We ran r2SCAN on monoclinic NaBa4B10O18ClF2 (P2_1/c) and found that its elastic constant C46 is 10.4 GPa.